## monoclinic cesium indium pyrophosphate (CsInP$_2$O$_7$) (space group P2$_1$/c)
r2SCAN results
electron effective mass m$_e$* along the b direction: 0.45 m_e
m$_e$* (9° from [100]): 0.54 m_e
electron effective mass at 9° from the normal to the ab plane: 0.55 m_e

## Mn$_{0.75}$Zn$_{0.25}$Pd (space group P4/mmm), substitutionally disordered alloy
r2SCAN results
atomic volume: 14.5 A^3/atom

## Li2CdI4 (space group P-42m), +2.4% biaxial strain in the (001) plane
LDA results
atomic volume: 33.4 A^3/atom

## rhombohedral GaAl$_7$O$_{12}$ (space group R$\bar{3}$), p-type transport
r²SCAN+SOC results
Seebeck coefficient at 900 K and a carrier concentration of 1e+18 cm⁻³: 848 μV K⁻¹
Seebeck coefficient at 900 K and a carrier concentration of 1e+19 cm⁻³: 649 μV K⁻¹
Seebeck coefficient at 900 K and a carrier concentration of 1e+20 cm⁻³: 451 μV K⁻¹
Seebeck coefficient at 900 K and a carrier concentration of 1e+21 cm⁻³: 254 μV K⁻¹

## EuIrIn4 (space group Cmcm)
r2SCAN results
d ln M/d ln V: 0.03
K: 68.2 GPa

## tetragonal Sc$_2$RhPt$_9$ (space group P4/mmm)
r2SCAN results
average rhodium spin moment with its induced spin polarisation included: 1.93 μB

## tetragonal YGa$_2$Bi (space group P4/mmm)
r2SCAN results
mean Bader effective charge Q$_B$ of Y: 1.57 e
mean Bader effective charge Q$_B$ of Ga: -0.45 e
mean Bader effective charge Q$_B$ of Bi: -0.66 e

## orthorhombic Pb$_3$HgSeTe$_3$ (space group Amm2)
HLE16 results
calculated VBM–CBM gap: 0.99 eV

## cubic GeSi$_7$ (space group P$\bar{4}$3m), Ge-site As ($\mathrm{As_{Ge}}$), optimal growth conditions for forming the defect
r²SCAN with HSE06 band edges results
defect formation energy at mid-gap: 0.26 eV

## amorphous As35Sb6Te59
r²SCAN+rVV10 results
remark: a learned potential made the glass
ρ: 5.508 g/cm³
Young modulus: 19.446 GPa
mean coordination number ⟨r⟩: 2.503
mean bond length ⟨d⟩: 2.699 Å
ΔE$_f$: 0.103 eV atom⁻¹

## Mn2IrSi (space group F-43m)
r2SCAN results
plasma energy ħω_p: 3.18 eV
√⟨v_F²⟩: 2.88 ×10⁵ m/s
ρ$_0$ × λ: 14.9 ×10⁻¹⁶ Ω m²

## Ir (111)/zinc blende-structured BAs (110) interface
r²SCAN+rVV10 results
remark: this method failed its lab check
interfacial work of separation: 3.01 J m-2
effective work of adhesion min(W$_{sep}$, 2γ_metal): 3.01 J m-2
contact angle: 88 degrees